First-principles data

Calculations on orthorhombic TeO2 in #46 with DFT-r2SCAN yield a highest piezoelectric harvester figure of merit of 10.0 GPa.